MACE-MPA-0 (machine-learned potential) gives In2Ti2O7 (space group C2/m) a unit cell volume of 312.4 Å³ and a number of formula units Z of 2.